ScZrN2 [P-3m1, no. 164]
functional: r2SCAN meta-GGA
net moment: 0.00 μB per atom

Rb3TiSe3 [C2/m, no. 12]
functional: r²SCAN+rVV10
net moment: 0.00 μB per atom

NiPt2Au [P4mm, no. 99]
functional: r2SCAN meta-GGA
net moment: 0.36 μB per atom

Ti3Pd4In2 [C2/m, no. 12]
functional: r2SCAN meta-GGA
net moment: 0.00 μB per atom

LaMnPdSb2 [P4/nmm, no. 129]
functional: TASK
net moment: 0.81 μB per atom

Hf3Ni3Sb4 [I-43d]
functional: r2SCAN meta-GGA
net moment: 0.00 μB per atom

Ni9Ga2S2 [I-4m2, no. 119]
functional: r2SCAN meta-GGA
net moment: 0.05 μB per atom

Ca12Co7ScO24 [C2, no. 5]
functional: r²SCAN+U
net moment: 0.14 μB per atom

CsBiMnCl6 [P312, no. 149]
functional: r²SCAN+U+rVV10
net moment: 0.56 μB per atom

NpSeO5 [P2_1/m, no. 11], atomically thin sheet, 2 layers
functional: TM
net moment: 0.14 μB per atom

FeGe2 [I4/mcm]
functional: PBEsol+SOC
net moment: 0.40 μB per atom

Ti2Cu3 [P4/nmm, no. 129], +1.12% shear strain between [100] and [001]
functional: r2SCAN meta-GGA
net moment: 0.08 μB per atom

CuRhF5 [C2/c]
functional: r²SCAN+U+rVV10
net moment: 0.14 μB per atom

Rh2CoAl [Fm-3m, no. 225]
functional: r2SCAN meta-GGA
net moment: 0.75 μB per atom

Rb2NiIO6 [C2/m, no. 12]
functional: r2SCAN meta-GGA
net moment: 0.00 μB per atom

Fr2Te [Pnma, no. 62]
functional: r²SCAN+rVV10
net moment: 0.00 μB per atom